{"compound": "rhombohedral AgAl₂Ga₂", "space_group": "R-3m, #166", "method": "r2SCAN meta-GGA", "average Bader charge of Ag [e]": -0.51, "average Bader charge of Ga [e]": -0.17, "average Bader charge of Al [e]": 0.43}
{"compound": "Sc2SbS", "space_group": "R-3m", "method": "r2SCAN meta-GGA", "ρ × λ (worst axis) [×10⁻¹⁶ Ω m²]": 27.1}